Simulation summary

Formula  Space group  System  Functional  Polarization anisotropy of the absorption onset [eV]  Optical absorption coefficient α at 589 nm [per μm]  Theoretical maximum solar cell efficiency for a film 500 nm thick [%]  High-frequency dielectric constant ε_∞ in the independent-particle approximation  Abbe value
BaNbF₇  P2₁/m, monoclinic  gap: HSE06, wavelength: 589, thickness: 500  r2SCAN+rVV10 with independent particles and HSE06's gap  0.10  0.00  0.0  2.57  65.5